Y2Ru2O7 (Fd-3m), Ru and Y on each other's sites, charge: 0 by r²SCAN -> total energy change on exchanging the positions of two nearby atoms 3.30 eV
α-V3S, S–V antisite pair, charge: 0 by r²SCAN -> total energy change on exchanging the positions of two nearby atoms 2.86 eV